| Crystal | Symmetry | Functional | Formation energy [eV/atom] |
|---|---|---|---|
| MgCdZn2Se4 (magnesium cadmium zinc selenide) | P-42m, #111 | PBEsol | -0.77 |